Simulation summary

YTi6Ge4 [R-3m] by DFT-r2SCAN -> magnetization M 0.56 μB/atom
ordered BaSe0.25S0.75 [Cmmm], selenium-on-sulfur antisite defect (Se(S)), 4e (0.25, 0.25, 0) by r2SCAN+rVV10 with HSE06 band edges -> ZPL of the conduction-band-to-defect transition (initial charge state +1) 2.77 eV, Franck-Condon shift d_FC for capture of an electron by a center of charge +1 0.38 eV, mean phonon energy E_ph for capture of an electron by the +1 charge state 18 meV, lower-bound Huang-Rhys factor for capture of an electron by the defect with charge +1 21.0, classical barrier for nonradiative electron capture in the +1 charge state 3.76 eV, PL peak position for radiative electron capture by the +1 charge state 2.39 eV
MoWSi4 [Cmmm] by DFT-r2SCAN -> electronic density of states near the Fermi level (within about 0.2 eV) 0.069 states/eV per atom
Li2O2 [R3m] by DFT-r2SCAN -> mean Bader charge on lithium atoms 0.89 e, mean Bader charge on oxygen atoms -0.89 e
cubic Cs3Sb by an optimally tuned hybrid with spin-orbit coupling -> theoretical electronic band gap 1.65 eV; vs experiment: band gap 1.6 eV (DO3)
CeSmHo2N4 [P2/m] by DFT-r2SCAN -> enthalpy of formation -1.87 eV per atom
La2RhGa5 [Cmcm] by DFT-r2SCAN -> unscreened Drude plasma energy 2.74 eV, smallest eigenvalue of the unscreened plasma frequency tensor 2.10 eV, lowest-energy plasmon 13.30 eV, −Re(ε)/Im(ε) at a wavelength of 633 nm 0.12, solar absorptivity of the opaque material 39 %, luminous transmittance of a 10 nm thick film 20 %
TmZn2 [Imma] by DFT-r2SCAN -> density of states at the Fermi level 0.46 per eV per atom
Tl2U2O7 [C2/m] by DFT-r2SCAN -> hull distance 33 meV per atom, crystal binding energy relative to isolated atoms 5.82 eV per atom, density 8.27 g cm⁻³, formation enthalpy with spin-orbit coupling -2.634 eV per atom
La2MgIr2 [Immm] by DFT-r2SCAN -> elastic constant C11 140 GPa, elastic constant C12 76.0 GPa, elastic constant C13 83.7 GPa, elastic constant C22 157 GPa, elastic constant C23 49.1 GPa, elastic constant C33 132 GPa
TiTaMoAl [Pmmm] by DFT-HSE06 -> volume per atom 16.2 Å^3/atom
TaNbCSe2 [P3m1] by r2SCAN+rVV10 -> volume per atom 17.3 Å^3/atom
Mg2PtZn3 [R-3m] by DFT-r2SCAN -> σ_abs/V for a small spherical nanoparticle in water at λ = 400–700 nm 15 μm²/μm³, σ_abs/V for a small spherical nanoparticle in water at λ = 700–1350 nm 4.3 μm²/μm³
ordered PbZr0.5Ti0.5O3 [I4mm] by GW (G0W0 from r2SCAN) -> Z factor at the valence band edge 0.77, renormalisation factor Z at the conduction-band minimum 0.83
Ni6TaSb [Cmmm], using the Ni6BiSb cell parameters by DFT-r2SCAN -> mean nearest-neighbor separation 2.622 angstrom, mean bond length between the Ta site and its 12 nearest neighbours 2.635 angstrom
NbCrPt6 [P-6m2] by DFT-r2SCAN (remark: doubtful: two programs disagree under PBEsol) -> electronic density of states near the Fermi level (within about 0.2 eV) 0.847 states/eV per atom
CaCoGe2 [Cmcm] by DFT-r2SCAN -> σ_abs/V for a small spherical nanoparticle in water at λ = 400–700 nm 20 μm²/μm³, σ_abs/V for a small spherical nanoparticle in water at λ = 700–1350 nm 8.1 μm²/μm³
Hf2SbAs [P63/mmc] by DFT-r2SCAN -> mean Bader charge on hafnium atoms 1.59 e, mean Bader charge on antimony atoms -1.35 e, mean Bader charge on arsenic atoms -1.83 e
ordered Cd0.25Zn0.75Se0.5Te0.5 [Pmm2] by DFT-PBEsol (remark: doubtful) -> average high-frequency dielectric constant 8.938, long-wavelength refractive index n_∞ averaged over polarisation directions 2.990
Sc2Co3Ru [P6_3/mmc] by DFT-r2SCAN -> shortest Co–Co distance 2.37 angstrom, Co–Ru nearest-neighbor distance 2.55 angstrom, Sc–Ru nearest-neighbor distance 2.85 angstrom
orthorhombic AgInS2, fluorine at the sulfur position (F(S)), on the 4a site, fractional coordinates 0.09, 0.13, 0.38 by DFT-HSE06 -> (0/+) CTL above the VBM 1.58 eV, donor ionization energy (0/+) 0.02 eV
FeNiZn2 [P4mm], neutral vacancy on the iron sublattice (V(Fe)), relative to the pure elements, supercell of 32 atoms by DFT-r2SCAN -> defect formation energy 1.48 eV
Ca2Cu3O5 [Immm] by DFT-HSE06 -> magnitude of the largest Cu magnetic moment within atomic spheres 0.70 Bohr magnetons
CaMg2Bi2 [P-3m1], CB electrons by r2SCAN+SOC (remark: The undoped crystal's own electrons and holes change the coefficient by 10 μV/K or more up to 10¹⁸ per cm³ at 600 K and up to 10¹⁹ at 900 K, and the second set's often at heavier doping and lower temperature too. Those values hang on the gap, and on giving electrons and holes the same relaxation time. r2SCAN usually makes a gap too narrow. HSE06 gives these bands a gap of 0.51 eV) -> Seebeck coefficient S at T = 300 K and doping concentration 1e+18 cm⁻³ -511 uV/K, Seebeck coefficient S at T = 300 K and doping concentration 1e+19 cm⁻³ -316 uV/K, Seebeck coefficient S at T = 300 K and doping concentration 1e+20 cm⁻³ -143 uV/K, Seebeck coefficient S at T = 300 K and doping concentration 1e+21 cm⁻³ -40 uV/K